Simulation summary

- BiAgCaSr [F-43m]: r²SCAN+rVV10 C<sub>V</sub> at 50 K 60.4 J/(mol K), C<sub>V</sub> at 100 K 85.6 J/(mol K), C<sub>V</sub> at 200 K 95.6 J/(mol K), C<sub>V</sub> at 298 K 98.0 J/(mol K), C<sub>V</sub> at 600 K 99.2 J/(mol K), C<sub>V</sub> at 1000 K 99.6 J/(mol K)
- Ni3Sn4 with Au on 3 of 9 Ni sites and Sb on 1 of 12 Sn sites: r²SCAN relative volume of formation -8.71 %, Δ<sub>f</sub>H -0.201 eV/atom, energy relative to competing phases 0.027 eV/atom
- TaCoTe<sub>4</sub> [Pmn2<sub>1</sub>]: r²SCAN+rVV10 E<sub>hull</sub> 9 meV atom⁻¹, cohesive energy 4.19 eV/atom, density of states at the Fermi level 0.14 per eV per atom, unrenormalized Sommerfeld coefficient γ<sub>0</sub> 1.98 mJ/(mol K²), calculated density 8.14 g cm⁻³, heat of formation with spin-orbit effects included -0.298 eV/atom
- Cu6TaNbS8 [P-4m2, No. 115]: r²SCAN phonon entropy at 50 K 56 J/(mol K), phonon entropy at 100 K 163 J/(mol K), phonon entropy at 200 K 354 J/(mol K), phonon entropy at 298 K 490 J/(mol K), phonon entropy at 600 K 754 J/(mol K), phonon entropy at 1000 K 955 J/(mol K)
- Sc2CO [Pmmn]: r²SCAN E<sub>hull</sub> 24 meV atom⁻¹, cohesive energy 6.75 eV/atom, density of states at the Fermi level 0.02 per eV per atom, unrenormalized Sommerfeld coefficient γ<sub>0</sub> 0.20 mJ/(mol K²), calculated density 4.09 g cm⁻³
- Ag<sub>6</sub>ScSi<sub>2</sub> [P4/mmm]: r²SCAN E<sub>hull</sub> 82 meV atom⁻¹, cohesive energy 3.51 eV/atom, density of states at the Fermi level 0.34 per eV per atom, unrenormalized Sommerfeld coefficient γ<sub>0</sub> 7.11 mJ/(mol K²), calculated density 7.95 g cm⁻³
- HfAlGe [Cmcm]: r²SCAN E<sub>hull</sub> 64 meV atom⁻¹, cohesive energy 5.07 eV/atom, density of states at the Fermi level 0.41 per eV per atom, unrenormalized Sommerfeld coefficient γ<sub>0</sub> 2.91 mJ/(mol K²), calculated density 8.68 g cm⁻³, heat of formation with spin-orbit effects included -0.458 eV/atom
- indium monoarsenide (InAs) [P4<sub>2</sub>/mnm]: GGA-PBEsol min. optical phonon freq. at Γ (imag. as negative) 14.39 cm-1, directionally averaged linear coefficient of thermal expansion (CTE) at 300 K 4.262 10⁻⁶/K, Gruneisen gamma at 300 K 0.485, isobaric heat capacity C<sub>p</sub> at T = 300 K 47.74 J/(mol K), entropy at 298.15 K 79.82 J/(mol K) [experiment: InAs (F-43m): Grüneisen parameter = 0.57 (high-temperature value, thermal expansion), heat capacity = 47.4 J/(mol K) (300 K), standard entropy = 75.701 J/(mol K) (298 K); InAs (zincblende, F-43m): linear thermal expansion coefficient = 4.5 10⁻⁶/K (300 K)]
- nickel monosilicide (NiSi) [Pmmn]: GGA-PBEsol min. optical phonon freq. at Γ (imag. as negative) 179.9 cm-1, directionally averaged linear coefficient of thermal expansion (CTE) at 300 K 10.68 10⁻⁶/K, Gruneisen gamma at 300 K 1.812, isobaric heat capacity C<sub>p</sub> at T = 300 K 44.84 J/(mol K), entropy at 298.15 K 47.68 J/(mol K) [experiment: NiSi (Pnma): linear thermal expansion coefficient = 12 10⁻⁶/K (approximate average for polycrystalline thin film), heat capacity = 10.9 cal/(mol K) (293 K), standard entropy = 44.4 J/(mol K) (298 K)]
- AuPt<sub>4</sub>Ca<sub>5</sub> [P4/mmm]: r²SCAN E<sub>hull</sub> 34 meV atom⁻¹, cohesive energy 4.58 eV/atom, density of states at the Fermi level 0.19 per eV per atom, unrenormalized Sommerfeld coefficient γ<sub>0</sub> 4.5 mJ/(mol K²), calculated density 9.15 g cm⁻³, heat of formation with spin-orbit effects included -0.864 eV/atom
- Ti<sub>3</sub>HfN<sub>4</sub> [Pmmm]: GGA-PBEsol min. optical phonon freq. at Γ (imag. as negative) 155.0 cm-1, directionally averaged linear coefficient of thermal expansion (CTE) at 300 K 6.434 10⁻⁶/K, Gruneisen gamma at 300 K 1.744, isobaric heat capacity C<sub>p</sub> at T = 300 K 153.52 J/(mol K), entropy at 298.15 K 136.48 J/(mol K)
- MgRh3Ge7 [R-3c]: r²SCAN E<sub>hull</sub> 88 meV atom⁻¹, cohesive energy 4.39 eV/atom, density of states at the Fermi level 0.22 per eV per atom, unrenormalized Sommerfeld coefficient γ<sub>0</sub> 5.7 mJ/(mol K²), calculated density 7.70 g cm⁻³